## monoclinic ZnCdSn2P2As2 (#5)
rev-vdW-DF2 results
remark: doubtful: it includes the strain energy of another functional's geometry
energy of mixing from CdSnPAs and ZnSnPAs in the I212121 structure: 5.652 meV/atom